{"compound": "CrAg2F8", "space_group": "P-1, triclinic", "method": "r2SCAN + spin-orbit coupling", "orbital moments (spins along [1 −0.13 0.12], Ag) [μB]": 0.027, "orbital moments (spins along [1 −0.13 0.12], Cr) [μB]": -0.030, "orbital moments (spins along [−0.29 −0.51 1], Ag) [μB]": 0.064, "orbital moments (spins along [−0.29 −0.51 1], Cr) [μB]": -0.020}
{"compound": "Co2KS2", "space_group": "I4/mmm, tetragonal", "method": "r2SCAN + spin-orbit coupling", "orbital moments (spins along a, Co) [μB]": 0.084}
{"compound": "NbMn2Sr3O9", "space_group": "P-3m1, trigonal", "method": "r2SCAN + spin-orbit coupling", "orbital moments (spins along [0.50 1 0.52], Mn) [μB]": -0.022}
{"compound": "HfFe3Co8Ga4", "space_group": "R-3m", "method": "r2SCAN + spin-orbit coupling", "orbital moments (spins along a, Hf) [μB]": -0.006}
{"compound": "Sn4VMg", "space_group": "I4/mcm, tetragonal", "method": "r2SCAN + spin-orbit coupling", "orbital moments (spins along c, V) [μB]": -0.036, "orbital moments (spins along a, V) [μB]": -0.029}
{"compound": "Na2CuCl4", "space_group": "C2/m", "method": "r2SCAN + spin-orbit coupling", "orbital moments (spins along [0.57 0 1], Cu) [μB]": 0.021, "orbital moments (spins along b, Cu) [μB]": 0.027}
{"compound": "MnNbMoO6", "space_group": "P42nm", "method": "r2SCAN + spin-orbit coupling", "orbital moments (spins along c, Mn) [μB]": -0.005, "orbital moments (spins along c, Nb) [μB]": -0.001, "orbital moments (spins along c, Mo) [μB]": -0.043, "orbital moments (spins along a, Mn) [μB]": -0.003, "orbital moments (spins along a, Nb) [μB]": -0.003, "orbital moments (spins along a, Mo) [μB]": -0.040}
{"compound": "Ag2Mn2AlS6", "space_group": "C2/m", "method": "r2SCAN + spin-orbit coupling", "orbital moments (spins along b, Ag) [μB]": 0.012}
{"compound": "NbFeNi2", "space_group": "I4/mmm", "method": "r2SCAN + spin-orbit coupling", "orbital moments (spins along c, Fe) [μB]": 0.050, "orbital moments (spins along c, Ni) [μB]": 0.010, "orbital moments (spins along a, Ni) [μB]": 0.014}
{"compound": "IrCo3", "space_group": "P63/mmc, hexagonal", "method": "r2SCAN + spin-orbit coupling", "orbital moments (spins along c, Co) [μB]": 0.106}
{"compound": "CoMoV2", "space_group": "P4/mmm, tetragonal", "method": "r2SCAN + spin-orbit coupling", "orbital moments (spins along c, V) [μB]": 0.011, "orbital moments (spins along c, Co) [μB]": 0.049, "orbital moments (spins along a, V) [μB]": 0.009, "orbital moments (spins along a, Co) [μB]": 0.048}
{"compound": "RaYCuFeO5", "space_group": "P4mm", "method": "r2SCAN + spin-orbit coupling", "orbital moments (spins along c, Cu) [μB]": 0.065, "orbital moments (spins along c, Fe) [μB]": 0.016, "orbital moments (spins along a, Cu) [μB]": 0.019, "orbital moments (spins along a, Fe) [μB]": 0.015}
{"compound": "VCuCs2Cl6", "space_group": "P-3m1, trigonal", "method": "r2SCAN + spin-orbit coupling", "orbital moments (spins along c, V) [μB]": -0.022, "orbital moments (spins along a, Cu) [μB]": 0.049, "orbital moments (spins along a, V) [μB]": -0.038}
{"compound": "Fe8VTi3", "space_group": "R3m, rhombohedral", "method": "r2SCAN + spin-orbit coupling", "orbital moments (spins along c, V) [μB]": -0.056, "orbital moments (spins along a, V) [μB]": -0.052}
{"compound": "TaCo4Zn", "space_group": "F-43m", "method": "r2SCAN + spin-orbit coupling", "orbital moments (spins along a, Ta) [μB]": -0.023, "orbital moments (spins along a, Co) [μB]": 0.078}
{"compound": "LaCo4Zn8", "space_group": "I4/mmm", "method": "r2SCAN + spin-orbit coupling", "orbital moments (spins along c, Co) [μB]": 0.076, "orbital moments (spins along a, Co) [μB]": 0.069}